rhombohedral lithium hexafluorotantalate (#148) was studied in r²SCAN, where its effective mass of conduction electrons within the a–b plane equals 33 m0 and its effective electron mass in the c direction equals 23 m0.